DFT results

Zn₂MgO₃ in P6₃mc by DFT-r2SCAN -> net magnetic moment 0.00 μB/formula unit
V₂ZrHfN₄ in P3m1 by r²SCAN+D3(BJ) (remark: another spin order may be lower) -> net magnetic moment 1.58 μB/formula unit
RhCo3Ag3Cu in P-4m2 by DFT-PBEsol (remark: another spin order may be lower) -> net magnetic moment 5.94 μB/formula unit
GaAgFe in P4/nmm by DFT-r2SCAN -> net magnetic moment 2.41 μB/formula unit
TiInB in P-3m1 by DFT-r2SCAN -> net magnetic moment 0.00 μB/formula unit
YTe₃ in Cmcm by r²SCAN+rVV10 -> net magnetic moment 0.00 μB/formula unit
Nd₃PS₃ in R3c by DFT-r2SCAN (remark: 4f moments left out) -> net magnetic moment 0.00 μB/formula unit
Cu₂NaCs₂Cl₆ in C2/m by r²SCAN+U+rVV10 -> net magnetic moment 1.00 μB/formula unit
Fe2CoPt6 in Fmmm by DFT-r2SCAN -> net magnetic moment 10.84 μB/formula unit
Be₄CuAs₃ in Ibca by DFT-r2SCAN -> net magnetic moment 0.00 μB/formula unit
V₂CuO₆ in P1̄ by DFT-PBE -> net magnetic moment 0.00 μB/formula unit
Nb₃₈RuO₃₉ in Pmmm by DFT-r2SCAN -> net magnetic moment 0.00 μB/formula unit
HfMn3 in P3m1 by DFT-PBEsol -> net magnetic moment 0.00 μB/formula unit
LiTa6O6 in P4/mmm by DFT-r2SCAN -> net magnetic moment 0.00 μB/formula unit
K2NiF4-type MnSr₂O₄ by DFT-r2SCAN -> net magnetic moment 0.00 μB/formula unit
Ba₃Sb₂P₄ in P2₁ by DFT-r2SCAN -> net magnetic moment 0.00 μB/formula unit
Ni₅CoFeMn in Amm2 by DFT-r2SCAN (remark: another spin order may be lower) -> net magnetic moment 11.71 μB/formula unit
Mo₃AuTe₃ in P6₃/m by r²SCAN+rVV10 -> net magnetic moment 0.00 μB/formula unit
CsCuMoSe4 in I-4 by r²SCAN+rVV10 -> net magnetic moment 0.00 μB/formula unit
Ti2P in Pnma by DFT-r2SCAN -> net magnetic moment 0.00 μB/formula unit
CdBrF in Pmmn by r²SCAN+rVV10 -> net magnetic moment 0.00 μB/formula unit
ThTl₂Br₆ in P2₁/c by r²SCAN+rVV10 -> net magnetic moment 0.00 μB/formula unit
C15 Fe₂Lu by revPBE -> net magnetic moment 3.2 μB/formula unit
GaAu₃Mn in Cmcm by DFT-r2SCAN -> net magnetic moment 0.00 μB/formula unit
ZrCrCoO₅ in P2₁/c by r²SCAN+U (remark: the magnetic order is undecided) -> net magnetic moment 3.00 μB/formula unit
Ga₆PdLa in P4/mmm by DFT-r2SCAN -> net magnetic moment 0.00 μB/formula unit
BeLi₂GeSe₄ in Pmn2₁ by r²SCAN+rVV10 -> net magnetic moment 0.00 μB/formula unit
BiMg₇Pr₂₄ in P4/mmm by DFT-r2SCAN (remark: 4f moments left out; the magnetic order is undecided) -> net magnetic moment 0.02 μB/formula unit
InPd₄Ni₂ in Cmmm by DFT-PBEsol (remark: the magnetic order is undecided) -> net magnetic moment 0.00 μB/formula unit
VPb₁₅S₄₈ in P1 by r²SCAN+rVV10 -> net magnetic moment 0.00 μB/formula unit
Rh₂Eu in Fd3̄m by BEEF-vdW -> net magnetic moment 6.45 μB/formula unit
Ni₃Co₂ in I4/mmm by DFT-PBEsol (remark: doubtful) -> net magnetic moment 5.16 μB/formula unit